Calculated properties

M-type GdTaO4 (C2/c, #15), at 600 kelvin
functional: r2SCAN
lattice contribution to the thermal conductivity parallel to a: 3.3 W m⁻¹ K⁻¹
lattice contribution to the b-axis thermal conductivity: 2.4 W m⁻¹ K⁻¹
κL along c: 3.4 W m⁻¹ K⁻¹

Ge3 S2 Se1 (P21/m, #11), at 600 kelvin
functional: r2SCAN+rVV10
lattice contribution to the b-axis thermal conductivity: 2.1 W m⁻¹ K⁻¹

La3 O6 V1 (Cmc21, #36), at 300 kelvin
functional: r2SCAN+U
lattice thermal conductivity: 2.7 W m⁻¹ K⁻¹
κ_lat without phonon-isotope scattering: 2.7 W m⁻¹ K⁻¹
phonon thermal conductivity for a grain size of 100 nm: 2.0 W m⁻¹ K⁻¹
thermal diffusivity of the lattice: 1.2 mm²/s
volumetric heat capacity at constant volume: 2.18 MJ/(m³ K)
heat-capacity-weighted anharmonic phonon linewidth as a percentage of frequency: 2.9

Cr5 Mg1 S8 (I-4m2, #119), at 300 kelvin
functional: r2SCAN
lattice thermal conductivity: 12 W m⁻¹ K⁻¹
κ_lat without phonon-isotope scattering: 12 W m⁻¹ K⁻¹
phonon thermal conductivity for a grain size of 100 nm: 5.8 W m⁻¹ K⁻¹
thermal diffusivity of the lattice: 6.0 mm²/s
volumetric heat capacity at constant volume: 1.97 MJ/(m³ K)
heat-capacity-weighted anharmonic phonon linewidth as a percentage of frequency: 0.62

CsAuS (Cmcm), at 300 K
functional: r2SCAN+rVV10
lattice thermal conductivity: 1.2 W m⁻¹ K⁻¹
κ_lat without phonon-isotope scattering: 1.2 W m⁻¹ K⁻¹
phonon thermal conductivity for a grain size of 100 nm: 1.0 W m⁻¹ K⁻¹
thermal diffusivity of the lattice: 0.95 mm²/s
volumetric heat capacity at constant volume: 1.22 MJ/(m³ K)
heat-capacity-weighted anharmonic phonon linewidth as a percentage of frequency: 3.7

Al2 S1 Se2 (I41md, #109), at 600 kelvin
functional: r2SCAN+rVV10
lattice contribution to the thermal conductivity parallel to a: 1.9 W m⁻¹ K⁻¹
lattice contribution to the b-axis thermal conductivity: 1.9 W m⁻¹ K⁻¹
κL along c: 1.7 W m⁻¹ K⁻¹

Ba1 Bi4 Mg5 (P-3m1, #164), at 300 kelvin
functional: r2SCAN+rVV10
lattice thermal conductivity: 1.2 W m⁻¹ K⁻¹
κ_lat without phonon-isotope scattering: 1.2 W m⁻¹ K⁻¹
phonon thermal conductivity for a grain size of 100 nm: 0.92 W m⁻¹ K⁻¹
thermal diffusivity of the lattice: 0.91 mm²/s
volumetric heat capacity at constant volume: 1.30 MJ/(m³ K)
heat-capacity-weighted anharmonic phonon linewidth as a percentage of frequency: 5.3

Ca1 La2 O6 Ti1 (P21/c, #14), at 300 kelvin
functional: r2SCAN
lattice contribution to the thermal conductivity parallel to a: 3.1 W m⁻¹ K⁻¹
lattice contribution to the b-axis thermal conductivity: 2.6 W m⁻¹ K⁻¹
κL along c: 3.1 W m⁻¹ K⁻¹

pyrochlore Tm2Mn2O7, at 600 kelvin
functional: r2SCAN+U
lattice thermal conductivity: 2.5 W m⁻¹ K⁻¹
κ_lat without phonon-isotope scattering: 2.5 W m⁻¹ K⁻¹
phonon thermal conductivity for a grain size of 100 nm: 2.0 W m⁻¹ K⁻¹
thermal diffusivity of the lattice: 0.70 mm²/s
volumetric heat capacity at constant volume: 3.55 MJ/(m³ K)
heat-capacity-weighted anharmonic phonon linewidth as a percentage of frequency: 5.5

Cu1 Ni2 O8 P2 (P21/c, #14), at 300 kelvin
functional: r2SCAN+U
lattice thermal conductivity: 9.6 W m⁻¹ K⁻¹
κ_lat without phonon-isotope scattering: 9.8 W m⁻¹ K⁻¹
phonon thermal conductivity for a grain size of 100 nm: 5.8 W m⁻¹ K⁻¹
thermal diffusivity of the lattice: 3.8 mm²/s
volumetric heat capacity at constant volume: 2.54 MJ/(m³ K)
heat-capacity-weighted anharmonic phonon linewidth as a percentage of frequency: 1.4

F1 Mn1 P1 (P-1, #2), at 300 kelvin
functional: r2SCAN
lattice contribution to the thermal conductivity parallel to a: 5.9 W m⁻¹ K⁻¹
lattice contribution to the b-axis thermal conductivity: 3.9 W m⁻¹ K⁻¹
κL along c: 4.6 W m⁻¹ K⁻¹

Al3 Ca3 N5 (P-1, #2), at 600 kelvin
functional: r2SCAN
lattice thermal conductivity: 3.1 W m⁻¹ K⁻¹
κ_lat without phonon-isotope scattering: 3.1 W m⁻¹ K⁻¹
phonon thermal conductivity for a grain size of 100 nm: 2.6 W m⁻¹ K⁻¹
thermal diffusivity of the lattice: 1.1 mm²/s
volumetric heat capacity at constant volume: 2.85 MJ/(m³ K)
heat-capacity-weighted anharmonic phonon linewidth as a percentage of frequency: 3.6

Mn1 Te3 Zr1 (P21/m, #11), at 600 kelvin
functional: r2SCAN+rVV10
lattice contribution to the thermal conductivity parallel to a: 0.66 W m⁻¹ K⁻¹
lattice contribution to the b-axis thermal conductivity: 1.1 W m⁻¹ K⁻¹
κL along c: 1.1 W m⁻¹ K⁻¹

Ag1 Ba2 Na1 O4 (P4/mmm, #123), at 300 kelvin
functional: r2SCAN
lattice contribution to the thermal conductivity parallel to a: 4.1 W m⁻¹ K⁻¹
lattice contribution to the b-axis thermal conductivity: 4.1 W m⁻¹ K⁻¹
κL along c: 5.2 W m⁻¹ K⁻¹

delafossite AgInO2, at 300 kelvin
functional: r2SCAN
lattice contribution to the thermal conductivity parallel to a: 19 W m⁻¹ K⁻¹
lattice contribution to the b-axis thermal conductivity: 19 W m⁻¹ K⁻¹
κL along c: 26 W m⁻¹ K⁻¹

YVOSe2 (C2/m), at 300 K
functional: r2SCAN
lattice thermal conductivity: 3.3 W m⁻¹ K⁻¹
κ_lat without phonon-isotope scattering: 3.4 W m⁻¹ K⁻¹
phonon thermal conductivity for a grain size of 100 nm: 2.5 W m⁻¹ K⁻¹
thermal diffusivity of the lattice: 1.6 mm²/s
volumetric heat capacity at constant volume: 2.08 MJ/(m³ K)
heat-capacity-weighted anharmonic phonon linewidth as a percentage of frequency: 2.0

Ba3 O6 W1 (P-1, #2), at 300 kelvin
functional: r2SCAN
lattice thermal conductivity: 1.1 W m⁻¹ K⁻¹
κ_lat without phonon-isotope scattering: 1.1 W m⁻¹ K⁻¹
phonon thermal conductivity for a grain size of 100 nm: 1.0 W m⁻¹ K⁻¹
thermal diffusivity of the lattice: 0.56 mm²/s
volumetric heat capacity at constant volume: 1.99 MJ/(m³ K)
heat-capacity-weighted anharmonic phonon linewidth as a percentage of frequency: 6.8

Ga1 O3 Rh1 (R-3, #148), at 600 kelvin
functional: r2SCAN
lattice thermal conductivity: 8.5 W m⁻¹ K⁻¹
κ_lat without phonon-isotope scattering: 8.5 W m⁻¹ K⁻¹
phonon thermal conductivity for a grain size of 100 nm: 5.8 W m⁻¹ K⁻¹
thermal diffusivity of the lattice: 2.3 mm²/s
volumetric heat capacity at constant volume: 3.73 MJ/(m³ K)
heat-capacity-weighted anharmonic phonon linewidth as a percentage of frequency: 2.8

Ag1 Ba1 Sc1 Se3 (Cmcm, #63), at 300 kelvin
functional: r2SCAN+rVV10
lattice thermal conductivity: 1.5 W m⁻¹ K⁻¹
κ_lat without phonon-isotope scattering: 1.5 W m⁻¹ K⁻¹
phonon thermal conductivity for a grain size of 100 nm: 1.2 W m⁻¹ K⁻¹
thermal diffusivity of the lattice: 0.92 mm²/s
volumetric heat capacity at constant volume: 1.59 MJ/(m³ K)
heat-capacity-weighted anharmonic phonon linewidth as a percentage of frequency: 3.7

Al1 Te1 (P63/mmc, #194), at 300 kelvin
functional: r2SCAN+rVV10
lattice thermal conductivity: 17 W m⁻¹ K⁻¹
κ_lat without phonon-isotope scattering: 19 W m⁻¹ K⁻¹
phonon thermal conductivity for a grain size of 100 nm: 7.7 W m⁻¹ K⁻¹
thermal diffusivity of the lattice: 14 mm²/s
volumetric heat capacity at constant volume: 1.21 MJ/(m³ K)
heat-capacity-weighted anharmonic phonon linewidth as a percentage of frequency: 0.50

S1 Ta2 (Pbcm, #57), at 300 kelvin
functional: r2SCAN
remark: metallic, and in good metals electrons carry most of the heat; the lattice part leaves out scattering by electrons, so may be too high
lattice thermal conductivity: 8.1 W m⁻¹ K⁻¹
κ_lat without phonon-isotope scattering: 8.2 W m⁻¹ K⁻¹
phonon thermal conductivity for a grain size of 100 nm: 4.9 W m⁻¹ K⁻¹
thermal diffusivity of the lattice: 3.8 mm²/s
volumetric heat capacity at constant volume: 2.16 MJ/(m³ K)
heat-capacity-weighted anharmonic phonon linewidth as a percentage of frequency: 0.56

La2TiO5 (Pnma), at 300 K
functional: r2SCAN
lattice thermal conductivity: 2.8 W m⁻¹ K⁻¹
κ_lat without phonon-isotope scattering: 2.8 W m⁻¹ K⁻¹
phonon thermal conductivity for a grain size of 100 nm: 2.2 W m⁻¹ K⁻¹
thermal diffusivity of the lattice: 1.3 mm²/s
volumetric heat capacity at constant volume: 2.15 MJ/(m³ K)
heat-capacity-weighted anharmonic phonon linewidth as a percentage of frequency: 4.5

O3 Pd2 Rb1 (R-3m, #166), at 300 kelvin
functional: r2SCAN
lattice contribution to the thermal conductivity parallel to a: 8.6 W m⁻¹ K⁻¹
lattice contribution to the b-axis thermal conductivity: 8.6 W m⁻¹ K⁻¹
κL along c: 2.3 W m⁻¹ K⁻¹

Cd1 Mg3 S4 (P-43m, #215), at 300 kelvin
functional: r2SCAN
lattice thermal conductivity: 13 W m⁻¹ K⁻¹
κ_lat without phonon-isotope scattering: 13 W m⁻¹ K⁻¹
phonon thermal conductivity for a grain size of 100 nm: 6.5 W m⁻¹ K⁻¹
thermal diffusivity of the lattice: 8.1 mm²/s
volumetric heat capacity at constant volume: 1.58 MJ/(m³ K)
heat-capacity-weighted anharmonic phonon linewidth as a percentage of frequency: 0.93

Bi1 In1 Ni2 O6 (R3, #146), at 600 kelvin
functional: r2SCAN+U
lattice thermal conductivity: 5.2 W m⁻¹ K⁻¹
κ_lat without phonon-isotope scattering: 5.2 W m⁻¹ K⁻¹
phonon thermal conductivity for a grain size of 100 nm: 3.4 W m⁻¹ K⁻¹
thermal diffusivity of the lattice: 1.6 mm²/s
volumetric heat capacity at constant volume: 3.36 MJ/(m³ K)
heat-capacity-weighted anharmonic phonon linewidth as a percentage of frequency: 3.3

AgMnPdO4 (Imma), at 300 K
functional: r2SCAN+U
lattice contribution to the thermal conductivity parallel to a: 4.7 W m⁻¹ K⁻¹
lattice contribution to the b-axis thermal conductivity: 5.9 W m⁻¹ K⁻¹
κL along c: 3.4 W m⁻¹ K⁻¹

O5 Pb2 Te1 (C2/c, #15), at 300 kelvin
functional: r2SCAN
lattice contribution to the thermal conductivity parallel to a: 1.3 W m⁻¹ K⁻¹
lattice contribution to the b-axis thermal conductivity: 1.2 W m⁻¹ K⁻¹
κL along c: 1.9 W m⁻¹ K⁻¹

N1 S3 Y3 (Pnma, #62), at 300 kelvin
functional: r2SCAN
lattice thermal conductivity: 3.3 W m⁻¹ K⁻¹
κ_lat without phonon-isotope scattering: 3.3 W m⁻¹ K⁻¹
phonon thermal conductivity for a grain size of 100 nm: 2.4 W m⁻¹ K⁻¹
thermal diffusivity of the lattice: 1.9 mm²/s
volumetric heat capacity at constant volume: 1.74 MJ/(m³ K)
heat-capacity-weighted anharmonic phonon linewidth as a percentage of frequency: 1.5

MnInGaO4 (Imma), at 600 K
functional: r2SCAN+U
lattice thermal conductivity: 8.6 W m⁻¹ K⁻¹
κ_lat without phonon-isotope scattering: 8.6 W m⁻¹ K⁻¹
phonon thermal conductivity for a grain size of 100 nm: 4.9 W m⁻¹ K⁻¹
thermal diffusivity of the lattice: 2.6 mm²/s
volumetric heat capacity at constant volume: 3.29 MJ/(m³ K)
heat-capacity-weighted anharmonic phonon linewidth as a percentage of frequency: 3.6

inverse spinel NiMn2O4 (Imma, #74), at 300 kelvin
functional: r2SCAN+U
lattice thermal conductivity: 20 W m⁻¹ K⁻¹
κ_lat without phonon-isotope scattering: 20 W m⁻¹ K⁻¹
phonon thermal conductivity for a grain size of 100 nm: 10 W m⁻¹ K⁻¹
thermal diffusivity of the lattice: 6.6 mm²/s
volumetric heat capacity at constant volume: 2.99 MJ/(m³ K)
heat-capacity-weighted anharmonic phonon linewidth as a percentage of frequency: 0.93

L12 TaIr3 (Pm-3m), at 600 K
functional: r2SCAN
remark: metallic, and in good metals electrons carry most of the heat; by r2SCAN, their part is 94 W/(m K) at 300 K; the lattice part leaves out scattering by electrons, so may be too high
lattice thermal conductivity: 17 W m⁻¹ K⁻¹
κ_lat without phonon-isotope scattering: 17 W m⁻¹ K⁻¹
phonon thermal conductivity for a grain size of 100 nm: 13 W m⁻¹ K⁻¹
thermal diffusivity of the lattice: 6.0 mm²/s
volumetric heat capacity at constant volume: 2.77 MJ/(m³ K)
heat-capacity-weighted anharmonic phonon linewidth as a percentage of frequency: 0.48

Pt1 Rb2 Te2 (Immm, #71), at 300 kelvin
functional: r2SCAN+rVV10
lattice contribution to the thermal conductivity parallel to a: 3.5 W m⁻¹ K⁻¹
lattice contribution to the b-axis thermal conductivity: 1.0 W m⁻¹ K⁻¹
κL along c: 1.2 W m⁻¹ K⁻¹